Computed values

Formula & Method & Absolute barrier strain [%] \\
\hline
In2AsSb on GaInAs2 (ε = +0.5%) with cation-first stacking & PBEsol & 6.35 \\
AlAs on GaAs at +0.5% strain, cation first & PBEsol & 0.234 \\